DFT results

compound & symmetry & system & theory & remark & result \\
\hline
C$_7$H$_{12}$AgNO$_3$S & C2, monoclinic & - & r²SCAN+rVV10 & - & volume per atom 9.9 Å3/atom \\
PuSn$_3$(100) slab & Pm$\bar{3}$m, cubic & terminated by PuSn over 2 Sn and, on the other side, terminated by 2 Sn over PuSn & r2SCAN meta-GGA & - & surface energy averaged over both terminations 0.79 J/m^2; average tensile surface stress (τ$_{11}$ + τ$_{22}$)/2 1.3 N/m \\
Cs$_2$AgGaCl$_6$ & Fm$\bar{3}$m, cubic & - & r²SCAN+rVV10 & - & zz component of the Cs electric-field-gradient tensor in its principal axis system 0.00 ×10²¹ V/m²; zz component of the Ag electric-field-gradient tensor in its principal axis system 0.00 ×10²¹ V/m²; zz component of the Ga electric-field-gradient tensor in its principal axis system 0.00 ×10²¹ V/m²; zz component of the Cl electric-field-gradient tensor in its principal axis system 16.2 ×10²¹ V/m²; EFG asymmetry (Cl) 0.00; Cl quadrupolar coupling constant C$_Q$ (absolute value) 32.0 MHz \\
Mn$_2$(PO$_4$)Cl & Pna2$_1$, orthorhombic & - & r²SCAN+U & without LO-TO splitting & maximum zone-center phonon frequency (no LO-TO splitting) 1082 1/cm \\
FeIr3 & I4/mmm & (101) surface, ending in half a plane of Fe over Ir & r2SCAN meta-GGA & - & direction-averaged surface stress (tensile positive) 2.5 N/m \\
NbAu & Pmma, orthorhombic & cell parameters taken from NbPt & DFT (PBEsol) & - & lowest Γ-point phonon frequency excluding acoustic modes (imaginary reported as negative) 90.93 1/cm \\
MgAl$_2$B$_2$O$_7$ & R32, rhombohedral & - & DFT (PBEsol) & - & ε(0) 5.4 \\
Dy$_3$Co$_2$Ge$_4$ & C2/m, monoclinic & - & r2SCAN meta-GGA & - & ω$_p$ 2.19 eV; RMS Fermi velocity 2.75 ×10⁵ m/s; product of resistivity and mean free path 30.8 ×10⁻¹⁶ Ω m²; min. plasma freq. 1.70 eV; largest intraband plasma frequency 2.55 eV; ρλ along the most favorable axis 23.9 ×10⁻¹⁶ Ω m² \\
NpB12 & Fm-3m & - & r2SCAN meta-GGA & - & ω$_p$ 3.91 eV; RMS Fermi velocity 3.99 ×10⁵ m/s; product of resistivity and mean free path 16.7 ×10⁻¹⁶ Ω m²; transport spin polarisation -60 % \\
C3H5N9O3 & P21 & - & r²SCAN+rVV10 & - & energy above the hull (EAH) 467 meV atom⁻¹; E$_{coh}$ 4.36 eV per atom; crystal density 1.87 g cm⁻³ \\
ordered Zr$_{1.5}$Ti$_{1.5}$Te$_2$ & Amm2, orthorhombic & uniaxial [100] strain of +2%, laterally clamped & DFT-LDA & doubtful & N(E) within ~0.2 eV of E$_F$ 0.684 states/eV per atom \\
TlLaGeSe$_4$ & Pbca, orthorhombic & Zr$_\text{La}$ & r²SCAN+rVV10 with HSE06 band edges & - & (+/0) CTL above the VBM 1.44 eV; (+/0) CTL below the CBM 0.55 eV; (0/-) CTL above the VBM 1.55 eV; (0/-) CTL below the CBM 0.44 eV \\